{"formula": "Co1 V1", "sg": "#221", "xc": "HSE06", "unit cell volume [Å³]": 24.54, "number of formula units Z": 1}
{"formula": "PbSe (lead monoselenide)", "sg": "#87", "xc": "r²SCAN+rVV10", "unit cell volume [Å³]": 511.5, "number of atoms in the cell": 16, "volume per atom [Å³]": 31.97}
{"formula": "KLiTi4O8", "sg": "F-43m", "xc": "PBE", "unit cell volume [Å³]": 676.8, "number of formula units Z": 4}
{"formula": "Al2 Ba1 Ge1 Zr12", "sg": "#63", "xc": "r2SCAN", "unit cell volume [Å³]": 1492, "number of formula units Z": 4}
{"formula": "Th3P4-type La₃S₄", "xc": "MS2", "unit cell volume [Å³]": 658.0, "number of atoms in the cell": 28}
{"formula": "Sn2 Y1 Zn2", "sg": "#129", "xc": "r2SCAN", "unit cell volume [Å³]": 225.7, "number of atoms in the cell": 10, "volume per atom [Å³]": 22.57}
{"formula": "Cd2 Hg1 S3", "sg": "#36", "xc": "PET-OMat-S (machine-learned potential)", "unit cell volume [Å³]": 634.7, "number of atoms in the cell": 24, "volume per atom [Å³]": 26.45}
{"formula": "Pd1 Pt3 Si4", "sg": "#2", "xc": "r2SCAN", "unit cell volume (Z = 2) [Å³]": 239.9, "volume per atom [Å³]": 14.99}
{"formula": "Ag1 Co4 Mn1 Se8", "sg": "#216", "xc": "r2SCAN", "unit cell volume (Z = 4) [Å³]": 1061}
{"formula": "Se1 Te1 W1", "sg": "#164", "xc": "LDA", "unit cell volume (6 atoms) [Å³]": 131.2}
{"formula": "RbTaO3", "sg": "R3m", "xc": "PBEsol", "unit cell volume (hexagonal axes, 15 atoms) [Å³]": 196.3}
{"formula": "Ga₂O₃ (gallium sesquioxide)", "sg": "#160", "xc": "SevenNet-l3i5+D3(BJ) (machine-learned potential)", "unit cell volume (hexagonal axes, Z = 3) [Å³]": 156.6}
{"formula": "Ge2 Hf1 Si2 Ti1", "sg": "#22", "xc": "PBE", "unit cell volume [Å³]": 387.8, "number of formula units Z": 4, "volume per atom [Å³]": 16.16}
{"formula": "Al4 Rh1 Ru3", "sg": "#139", "xc": "r2SCAN", "unit cell volume (16 atoms) [Å³]": 211.6}
{"formula": "Ge2Si", "sg": "P3m1", "xc": "PBEsol", "unit cell volume [Å³]": 135.2, "number of formula units Z": 2}
{"formula": "Cu1 Sb1 Te1", "sg": "#31", "xc": "r2SCAN", "unit cell volume [Å³]": 144.9, "number of formula units Z": 2}
{"formula": "Cl5 Cs1 Nb2", "sg": "#107", "xc": "r²SCAN+rVV10", "unit cell volume (Z = 2) [Å³]": 482.9}
{"formula": "Co1 Mg4 Ni1", "sg": "#21", "xc": "EAM (force field)", "remark": "doubtful: it relaxed to a cell whose proportions differ from the given one's by over 8%", "unit cell volume (Z = 6) [Å³]": 689.8, "volume per atom [Å³]": 19.16}
{"formula": "Ba4Ti2O7", "sg": "C2/m", "xc": "r2SCAN", "unit cell volume [Å³]": 434.2, "number of atoms in the cell": 26}
{"formula": "Ba2 Se1 Te1", "sg": "#123", "xc": "PBEsol", "unit cell volume [Å³]": 155.2, "number of formula units Z": 1}
{"formula": "Ga1 Hf1 Ir2", "sg": "#139", "xc": "HSE12s", "unit cell volume (8 atoms) [Å³]": 123.7, "volume per atom [Å³]": 15.46}
{"formula": "Ni12 Pt3 Zn1", "sg": "#123", "xc": "r2SCAN", "unit cell volume [Å³]": 186.6, "number of formula units Z": 1}
{"formula": "Fe3 O16 P2", "sg": "#2", "xc": "r²SCAN+U+rVV10", "unit cell volume (21 atoms) [Å³]": 286.4}
{"formula": "CdZn3Te4", "sg": "Cm", "xc": "HSE06", "unit cell volume (16 atoms) [Å³]": 488.2}